Computed values

According to DFT (r2SCAN), Ba3Rh7P2 (R-3m, no. 166) has an absorption of a small sphere in water (400 to 700 nm) of 17 μm²/μm³ and an absorption of a small sphere in water (700 to 1350 nm) of 6.1 μm²/μm³.
At the DFT (r2SCAN) level, Cu6AuGe (P-6m2, no. 187) shows a nearest neighbours (Cu–Cu) of 2.53 Å, a nearest neighbours (Cu–Ge) of 2.62 Å and a nearest neighbours (Cu–Au) of 2.63 Å.
According to DFT (r2SCAN), Pd5Pt4Zn4 (I4/m, no. 87) has an elastic constant (C16) of -20.8 GPa.
According to DFT (r2SCAN), Sr2Ru5Ga9 (I4/mmm) has a field gradient Vzz (Sr) of 9.24 ×10²¹ V/m², a field gradient's asymmetry (Sr) of 1, a quadrupole coupling size (Sr) of 68.1 MHz and a highest NQR line (Sr) of 10.4 MHz.
According to DFT (r2SCAN), CsRhS2 (R-3m, no. 166) (remark: without LO-TO splitting) has a highest zone-center phonon frequency of 319 cm-1.
According to hybrid DFT (HSE06), Be on Al's site next to Ca on Al's site in wurtzite AlN (P63mc) (remark: the host may rearrange around Be_Al–Ca_Al(+1)) has a binding energy (positive if they attract) (Be_Al(0) + Ca_Al(+1) → Be_Al–Ca_Al(+1)) of 0.93 eV.
At the r2SCAN+U level, KNiInF6 (P-31c) shows a mean spins with what they induce (Ni) of 2 μB.
According to DFT (r2SCAN), RbOsO4 (I41/a) has an electron density of states mass of 6.2 m_e, an effective density of conduction states at 300 K of 3.9e+20 per cm³, a distance to the next conduction band of its spin of 0.26 eV, a hole mass of 18 m_e, a hole density of states mass of 24 m_e and an effective density of valence states at 300 K of 2.9e+21 per cm³.
According to r2SCAN+rVV10, CsTaS3 (Pnma, no. 62) has a quadrupole coupling size (Ta) of 1471 MHz and a highest NQR line (Ta) of 315 MHz.
At the r2SCAN+rVV10 level, melt-quenched amorphous Ta22Si7.7O70.3 (remark: a learned potential made the glass) shows a density of 5.867 g/cm³, a Young's modulus of 73.075 GPa, a mean coordination of the cations of 5.011, a mean bond length of 1.872 Å and a formation energy of -2.982 eV/atom.
According to r2SCAN+rVV10, PuOCl2 (Immm, no. 71) has an electron mass within layers of 2.3 m_e, an electron density of states mass of 7.0 m_e, an effective density of conduction states at 300 K of 4.6e+20 per cm³, a distance to the next conduction band of its spin of 0.08 eV, a distance to the conduction bottom of the other spin of 1.35 eV and a hole mass of 2.1 m_e.
At the r2SCAN with HSE06 band edges level, a native oxygen interstitial in ScVO4 (scandium orthovanadate) (Cmcm, no. 63) shows a zero phonon line (hole capture at charge -2) of 2.75 eV, a relaxation energy (hole capture at charge -2) of 0.94 eV, a mean phonon energy (hole capture at charge -2) of 64 meV, a lower bound on the Huang Rhys factor (hole capture at charge -2) of 14.7, a classical barrier to nonradiative capture (hole capture at charge -2) of 0.87 eV and an emission peak if radiative (hole capture at charge -2) of 1.81 eV.